{"compound": "Be1 Hg3 Se4", "space_group": "I-42m", "system": "electron transport", "method": "HSE06 + SOC", "maximum S²σ/τ at 300 K [×10¹⁰ W/(m K² s)]": 1.1, "maximum S²σ/τ at 600 K [×10¹⁰ W/(m K² s)]": 2.8, "maximum S²σ/τ at 900 K [×10¹⁰ W/(m K² s)]": 5.2}
{"compound": "Ba1 In2 O4", "space_group": "P21/m", "system": "electron transport", "method": "HSE06 + SOC", "maximum S²σ/τ at 300 K [×10¹⁰ W/(m K² s)]": 2.4, "maximum S²σ/τ at 600 K [×10¹⁰ W/(m K² s)]": 6.7, "maximum S²σ/τ at 900 K [×10¹⁰ W/(m K² s)]": 12}
{"compound": "LiMg(NH3)2(BH4)3", "space_group": "P63/m", "system": "electrons", "method": "r²SCAN + SOC", "highest power factor normalised by the relaxation time at 300 K with a Seebeck coefficient of magnitude no less than 100 microvolts per K [×10¹⁰ W/(m K² s)]": 3.5}
{"compound": "Ag2 O4 S1", "space_group": "I-42m", "system": "electron transport", "method": "r²SCAN + SOC", "maximum S²σ/τ at 300 K [×10¹⁰ W/(m K² s)]": 3.0, "maximum S²σ/τ at 600 K [×10¹⁰ W/(m K² s)]": 8.2, "maximum S²σ/τ at 900 K [×10¹⁰ W/(m K² s)]": 15}
{"compound": "C20H26O16Zn2", "space_group": "P-1", "system": "electron transport", "method": "HSE06 + SOC", "maximum S²σ/τ at 300 K [×10¹⁰ W/(m K² s)]": 5.2, "maximum S²σ/τ at 600 K [×10¹⁰ W/(m K² s)]": 5.5, "maximum S²σ/τ at 900 K [×10¹⁰ W/(m K² s)]": 4.5}
{"compound": "Ca3 Mo1 O6", "space_group": "R-3", "system": "valence-band holes", "method": "HSE06 + SOC", "remark": "The holes are so heavy that they may hop rather than move in bands, which the calculation assumes", "maximum S²σ/τ at 300 K [×10¹⁰ W/(m K² s)]": 16, "maximum S²σ/τ at 600 K [×10¹⁰ W/(m K² s)]": 22, "maximum S²σ/τ at 900 K [×10¹⁰ W/(m K² s)]": 22}
{"compound": "AgInSe2", "space_group": "Pna21", "system": "electrons", "method": "r²SCAN + SOC", "remark": "The undoped crystal's own electrons and holes change the coefficient by 10 μV/K or more up to 10¹⁸ per cm³ at 900 K, and the second set's often at heavier doping and lower temperature too. Those values hang on the gap, and on giving electrons and holes the same relaxation time. r2SCAN usually makes a gap too narrow. HSE06 gives these bands a gap of 0.99 eV", "maximum S²σ/τ at 300 K [×10¹⁰ W/(m K² s)]": 1.0, "maximum S²σ/τ at 600 K [×10¹⁰ W/(m K² s)]": 2.8, "maximum S²σ/τ at 900 K [×10¹⁰ W/(m K² s)]": 5.2}
{"compound": "wurtzite BeS", "space_group": "P63mc", "system": "electron transport", "method": "r²SCAN + SOC", "maximum S²σ/τ at 300 K [×10¹⁰ W/(m K² s)]": 22, "maximum S²σ/τ at 600 K [×10¹⁰ W/(m K² s)]": 65, "maximum S²σ/τ at 900 K [×10¹⁰ W/(m K² s)]": 120}